IrSBr (Pmmn, #59) was studied in r²SCAN+rVV10, where its electron affinity of the monolayer equals 5.04 eV, its monolayer thickness between outermost atomic centers equals 5.68 Å, its bulk layer spacing d equals 7.97 Å and its shortest interatomic distance between layers equals 3.74 Å.
Within r²SCAN+rVV10, PdIBr4 (P-1, #2) is found to have an electron affinity of the monolayer of 5.62 eV, a monolayer thickness between outermost atomic centers of 5.46 Å, a bulk layer spacing d of 8.40 Å and a shortest interatomic distance between layers of 3.53 Å.
PtGe2Te2S2 (C2/m, #12) was studied in r²SCAN+rVV10, where its electron affinity of the monolayer equals 4.90 eV, its monolayer thickness between outermost atomic centers equals 5.97 Å, its bulk layer spacing d equals 7.76 Å and its shortest interatomic distance between layers equals 3.55 Å.